First-principles data

tetragonal AlVSbO<sub>6</sub> (P4<sub>2</sub>nm, no. 102), at a temperature of 300 K / r2SCAN+U / 50% quantile of the κ<sub>L</sub>-weighted phonon frequency distribution: 91 cm-1 / 90% quantile of the κ<sub>L</sub>-weighted phonon frequency distribution: 279 cm-1
Y2MnScS6 (P21/c), at 300 K / r2SCAN / 50% quantile of the κ<sub>L</sub>-weighted phonon frequency distribution: 57 cm-1 / 90% quantile of the κ<sub>L</sub>-weighted phonon frequency distribution: 192 cm-1
monoclinic SnTeSe<sub>4</sub> (C2/m, no. 12), at a temperature of 600 K / r2SCAN+rVV10 / 50% quantile of the κ<sub>L</sub>-weighted phonon frequency distribution: 36 cm-1 / 90% quantile of the κ<sub>L</sub>-weighted phonon frequency distribution: 99 cm-1
BaSeO3 (P21/m), at 300 K / r2SCAN / 50% quantile of the κ<sub>L</sub>-weighted phonon frequency distribution: 46 cm-1 / 90% quantile of the κ<sub>L</sub>-weighted phonon frequency distribution: 174 cm-1
cubic Cr<sub>4</sub>SnS<sub>8</sub> (F-43m, no. 216), at a temperature of 600 K / r2SCAN / 50% quantile of the κ<sub>L</sub>-weighted phonon frequency distribution: 55 cm-1 / 90% quantile of the κ<sub>L</sub>-weighted phonon frequency distribution: 113 cm-1
monoclinic Hg<sub>3</sub>VS<sub>2</sub>F<sub>6</sub> (C2/m, no. 12), at a temperature of 300 K / r2SCAN+U+rVV10 / 50% quantile of the κ<sub>L</sub>-weighted phonon frequency distribution: 30 cm-1 / 90% quantile of the κ<sub>L</sub>-weighted phonon frequency distribution: 109 cm-1
orthorhombic Ca<sub>2</sub>MnGaS<sub>5</sub> (Cmc2<sub>1</sub>, no. 36), at a temperature of 600 K / r2SCAN / 50% quantile of the κ<sub>L</sub>-weighted phonon frequency distribution: 65 cm-1 / 90% quantile of the κ<sub>L</sub>-weighted phonon frequency distribution: 171 cm-1
β-VO(PO<sub>4</sub>), at a temperature of 300 K / r2SCAN / 50% quantile of the κ<sub>L</sub>-weighted phonon frequency distribution: 76 cm-1 / 90% quantile of the κ<sub>L</sub>-weighted phonon frequency distribution: 344 cm-1
alpha-AgF<sub>2</sub> (Pbca, no. 61), at a temperature of 300 K / r2SCAN / 50% quantile of the κ<sub>L</sub>-weighted phonon frequency distribution: 59 cm-1 / 90% quantile of the κ<sub>L</sub>-weighted phonon frequency distribution: 301 cm-1
cubic YAgGe (F-43m, no. 216), at a temperature of 300 K / r2SCAN / 50% quantile of the κ<sub>L</sub>-weighted phonon frequency distribution: 32 cm-1 / 90% quantile of the κ<sub>L</sub>-weighted phonon frequency distribution: 99 cm-1
tetragonal NaFeAs (P4/nmm, no. 129), at a temperature of 300 K / r2SCAN / 50% quantile of the κ<sub>L</sub>-weighted phonon frequency distribution: 60 cm-1 / 90% quantile of the κ<sub>L</sub>-weighted phonon frequency distribution: 168 cm-1
6H-RbMgH<sub>3</sub>, at a temperature of 300 K / r2SCAN / 50% quantile of the κ<sub>L</sub>-weighted phonon frequency distribution: 50 cm-1 / 90% quantile of the κ<sub>L</sub>-weighted phonon frequency distribution: 82 cm-1
SrMn2As2 (I4/mmm), at 300 K / r2SCAN / 50% quantile of the κ<sub>L</sub>-weighted phonon frequency distribution: 58 cm-1 / 90% quantile of the κ<sub>L</sub>-weighted phonon frequency distribution: 186 cm-1
pyrochlore Hg<sub>2</sub>Sb<sub>2</sub>O<sub>7</sub>, at a temperature of 300 K / r2SCAN / 50% quantile of the κ<sub>L</sub>-weighted phonon frequency distribution: 45 cm-1 / 90% quantile of the κ<sub>L</sub>-weighted phonon frequency distribution: 188 cm-1
monoclinic Co<sub>2</sub>TeO<sub>3</sub> (C2/c, no. 15), at a temperature of 600 K / r2SCAN+U / 50% quantile of the κ<sub>L</sub>-weighted phonon frequency distribution: 43 cm-1 / 90% quantile of the κ<sub>L</sub>-weighted phonon frequency distribution: 142 cm-1
HfZrO<sub>4</sub> (P2<sub>1</sub>/c, no. 14), at a temperature of 300 K / r2SCAN / 50% quantile of the κ<sub>L</sub>-weighted phonon frequency distribution: 76 cm-1 / 90% quantile of the κ<sub>L</sub>-weighted phonon frequency distribution: 234 cm-1
MgHfWO6 (P42nm), at 600 K / r2SCAN / 50% quantile of the κ<sub>L</sub>-weighted phonon frequency distribution: 65 cm-1 / 90% quantile of the κ<sub>L</sub>-weighted phonon frequency distribution: 208 cm-1
tetragonal Be<sub>2</sub>SnSiAs<sub>4</sub> (I-4, no. 82), at a temperature of 300 K / r2SCAN / 50% quantile of the κ<sub>L</sub>-weighted phonon frequency distribution: 56 cm-1 / 90% quantile of the κ<sub>L</sub>-weighted phonon frequency distribution: 130 cm-1
Mg3HgSe4 (Pmn21), at 300 K / r2SCAN+rVV10 / 50% quantile of the κ<sub>L</sub>-weighted phonon frequency distribution: 24 cm-1 / 90% quantile of the κ<sub>L</sub>-weighted phonon frequency distribution: 97 cm-1
3R-ZrCl<sub>2</sub>, at a temperature of 600 K / r2SCAN+rVV10 / 50% quantile of the κ<sub>L</sub>-weighted phonon frequency distribution: 93 cm-1 / 90% quantile of the κ<sub>L</sub>-weighted phonon frequency distribution: 147 cm-1
monoclinic BaIn<sub>2</sub>Si<sub>3</sub>O<sub>10</sub> (P2<sub>1</sub>/m, no. 11), at a temperature of 300 K / r2SCAN / 50% quantile of the κ<sub>L</sub>-weighted phonon frequency distribution: 53 cm-1 / 90% quantile of the κ<sub>L</sub>-weighted phonon frequency distribution: 165 cm-1
orthorhombic Ca<sub>3</sub>Ga<sub>2</sub>P<sub>4</sub> (Pnnm, no. 58), at a temperature of 600 K / r2SCAN / 50% quantile of the κ<sub>L</sub>-weighted phonon frequency distribution: 58 cm-1 / 90% quantile of the κ<sub>L</sub>-weighted phonon frequency distribution: 168 cm-1
MgInAlO4 (P4122), at 600 K / r2SCAN / 50% quantile of the κ<sub>L</sub>-weighted phonon frequency distribution: 75 cm-1 / 90% quantile of the κ<sub>L</sub>-weighted phonon frequency distribution: 219 cm-1
trigonal SrCa<sub>2</sub>Sb<sub>2</sub> (P-3m1, no. 164), at a temperature of 300 K / r2SCAN+rVV10 / 50% quantile of the κ<sub>L</sub>-weighted phonon frequency distribution: 47 cm-1 / 90% quantile of the κ<sub>L</sub>-weighted phonon frequency distribution: 84 cm-1
spinel Hf<sub>3</sub>N<sub>4</sub>, at a temperature of 300 K / r2SCAN / 50% quantile of the κ<sub>L</sub>-weighted phonon frequency distribution: 54 cm-1 / 90% quantile of the κ<sub>L</sub>-weighted phonon frequency distribution: 166 cm-1
KCuSe (P63/mmc), at 300 K / r2SCAN / 50% quantile of the κ<sub>L</sub>-weighted phonon frequency distribution: 54 cm-1 / 90% quantile of the κ<sub>L</sub>-weighted phonon frequency distribution: 108 cm-1
monoclinic CuPdP<sub>2</sub>O<sub>7</sub> (C2/c, no. 15), at a temperature of 300 K / r2SCAN / 50% quantile of the κ<sub>L</sub>-weighted phonon frequency distribution: 52 cm-1 / 90% quantile of the κ<sub>L</sub>-weighted phonon frequency distribution: 167 cm-1
tetragonal PrBi<sub>2</sub>O<sub>4</sub>Br (P4/mmm, no. 123), at a temperature of 600 K / r2SCAN / 50% quantile of the κ<sub>L</sub>-weighted phonon frequency distribution: 53 cm-1 / 90% quantile of the κ<sub>L</sub>-weighted phonon frequency distribution: 298 cm-1
pyrochlore Sm<sub>2</sub>Sn<sub>2</sub>O<sub>7</sub>, at a temperature of 300 K / r2SCAN / 50% quantile of the κ<sub>L</sub>-weighted phonon frequency distribution: 51 cm-1 / 90% quantile of the κ<sub>L</sub>-weighted phonon frequency distribution: 172 cm-1
CaMnSiO4 (Pnma), at 600 K / r2SCAN+U / 50% quantile of the κ<sub>L</sub>-weighted phonon frequency distribution: 65 cm-1 / 90% quantile of the κ<sub>L</sub>-weighted phonon frequency distribution: 273 cm-1
AlSe (P-6m2), at 600 K / r2SCAN+rVV10 / 50% quantile of the κ<sub>L</sub>-weighted phonon frequency distribution: 68 cm-1 / 90% quantile of the κ<sub>L</sub>-weighted phonon frequency distribution: 113 cm-1
orthorhombic La<sub>2</sub>Ta<sub>3</sub>O<sub>8</sub>S<sub>2</sub> (Pnnm, no. 58), at a temperature of 300 K / r2SCAN / 50% quantile of the κ<sub>L</sub>-weighted phonon frequency distribution: 47 cm-1 / 90% quantile of the κ<sub>L</sub>-weighted phonon frequency distribution: 159 cm-1